First-principles data

formula; space group; functional; result
PdCu; P6̄m2, hexagonal; vdW-DF2; "ρλ figure of merit for basal-plane transport 8.428 10⁻¹⁶ Ω m²; ρ × λ parallel to the c axis 13.32 10⁻¹⁶ Ω m²"
Ba₂SrIn₂; P3̄m1, trigonal; PBEsol; "ρλ figure of merit for basal-plane transport 42.10 10⁻¹⁶ Ω m²; ρ × λ parallel to the c axis 43.44 10⁻¹⁶ Ω m²; Poisson's ratio νH in the Hill approximation 0.312; polycrystalline P-wave velocity 2.433 km s⁻¹; vt (polycrystal) 1.272 km s⁻¹; elastic-constant Debye temperature TD 123.3 K"